crystal & symmetry & system & theory & remark & result \\
\hline
Ti$_{3}$Mn$_{2}$In intermetallic & P4/mmm, #123 & (101) surface plane, top layer Mn, then Mn & r²SCAN & - & electron work function 3.96 eV \\
C$_{33}$H$_{34}$BLiN$_{2}$O$_{6}$ & P1, #1 & - & HSE & - & calculated minimum vertical gap between the valence and conduction bands 4.58 eV; calculated E$_{g}$^SOC 4.58 eV \\
Ti4RhGa3 & P4/mmm & - & r²SCAN & - & volume-normalised absorption cross-section of a small spherical particle in water over 400–700 nm 15 μm²/μm³; volume-normalised absorption cross-section of a small spherical particle in water over 700–1350 nm 4.5 μm²/μm³ \\
pyrite-type ZnSe2 & Pa-3 & electrons & r2SCAN + SOC & The undoped crystal's own electrons and holes change the coefficient by 10 μV/K or more up to 10¹⁸ per cm³ at 900 K, and the second set's often at heavier doping and lower temperature too. Those values hang on the gap, and on giving electrons and holes the same relaxation time. r2SCAN usually makes a gap too narrow. HSE06 gives these bands a gap of 1.64 eV & Seebeck coefficient at 600 K and a carrier concentration of 1e+18 cm⁻³ -668 μV/K; Seebeck coefficient at 600 K and a carrier concentration of 1e+19 cm⁻³ -470 μV/K; Seebeck coefficient at 600 K and a carrier concentration of 1e+20 cm⁻³ -275 μV/K; Seebeck coefficient at 600 K and a carrier concentration of 1e+21 cm⁻³ -107 μV/K \\
rubidium dihydrogen phosphite (RbH$_{2}$PO$_{3}$) & P2$_{1}$/c, #14 & - & r²SCAN & - & avg. Bader charge (Rb) 0.90 e; avg. Bader charge (H) 0.03 e; avg. Bader charge (P) 3.66 e; avg. Bader charge (O) -1.54 e \\
silver plutonium sulfide Ag$_{2}$PuS$_{3}$ & Immm, #71 & - & r²SCAN & - & Ag–S nearest-neighbor distance 2.70 Å; Pu–S nearest-neighbor distance 2.70 Å \\
MgZn3Se3Te & P3m1 & - & HSE & - & cell volume per atom 25.4 Å³ per atom \\
MoW$_{2}$Se$_{2}$S$_{4}$ & P3m1, #156 & - & r2SCAN+rVV10 shifted to the HSE06 gap & - & calculated E$_{onset}$ − E$_{g}$ 0.62 eV; optical absorption edge at 10 μm⁻¹ (direct transitions only) 2.21 eV; direct absorption coefficient at 589 nm 3.5 per μm; ideal PCE at 0.5 μm absorber thickness (direct transitions only) 14.4 % \\
Sc3GaO6 & R-3 & - & r²SCAN & - & upper limit of the phonon spectrum 726 1/cm; highest zone-centre LO frequency 726 1/cm; DOS-weighted average phonon frequency ω$_{av}$ 378 1/cm; Debye temperature from the first moment of the phonon density of states 725 K; maximum phonon gap width Δω$_{max}$ 13 1/cm; ZPVE 70.3 meV per atom \\
palladium zinc phosphide Pd$_{8}$Zn$_{3}$P$_{2}$ & Cmmm, #65 & - & r²SCAN & - & calculated energy gap 0.00 eV \\
Fm$\bar{3}$m sodium selenide (110)/Pnma calcium hydride (100) heterointerface & - & - & r2SCAN+rVV10 with HSE06 band edges & - & valence band lineup (Na$_{2}$Se measured from CaH$_{2}$) -0.281 eV; conduction band lineup (Na$_{2}$Se measured from CaH$_{2}$) -1.46 eV \\
orthorhombic copper germanate (001) & - & on: cation & r²SCAN & - & H$_{2}$O adsorption energy (ΔE$_{ads}$) at a cationic metal or metalloid center -0.44 eV; NH$_{3}$ adsorption energy (ΔE$_{ads}$) at a cationic metal or metalloid center -0.49 eV; relative energy of adsorption ΔE$_{ad}$(H$_{2}$O) − ΔE$_{ad}$(NH$_{3}$) at a surface metal or metalloid ion 0.06 eV \\